{"formula": "Nb2CAs MAX phase", "xc": "r²SCAN", "Poisson's ratio (polycrystalline average)": 0.249, "elastic stiffness c33 [GPa]": 373, "elastic stiffness c44 [GPa]": 170}